{"formula": "Ca3Ag2Ge4", "sg": "C2/m, No. 12", "xc": "r²SCAN", "λ at the reflectance dip [nm]": 520, "minimum reflectance of the dip [%]": 41}
{"formula": "SrPdAuAl2", "sg": "P4/nmm", "xc": "r²SCAN", "λ at the reflectance dip [nm]": 680, "minimum reflectance of the dip [%]": 62}
{"formula": "Sr4Pd3P", "sg": "Pmm2, No. 25", "xc": "r²SCAN", "λ at the reflectance dip [nm]": 510, "minimum reflectance of the dip [%]": 36}
{"formula": "InHfSe2", "sg": "R3m, No. 160", "xc": "r2SCAN+rVV10", "λ at the reflectance dip [nm]": 680, "minimum reflectance of the dip [%]": 19}
{"formula": "Mg2PdGa", "sg": "P63/mmc, No. 194", "xc": "r²SCAN", "λ at the reflectance dip [nm]": 440, "minimum reflectance of the dip [%]": 47}
{"formula": "BaRh2Ge2", "sg": "I4/mmm, No. 139", "xc": "r²SCAN", "λ at the reflectance dip [nm]": 440, "minimum reflectance of the dip [%]": 41}
{"formula": "SrAu3Al4", "sg": "P4/mmm, No. 123", "xc": "r²SCAN", "λ at the reflectance dip [nm]": 450, "minimum reflectance of the dip [%]": 34}
{"formula": "SrY3Mg4", "sg": "P4/mmm, No. 123", "xc": "r²SCAN", "λ at the reflectance dip [nm]": 390, "minimum reflectance of the dip [%]": 45}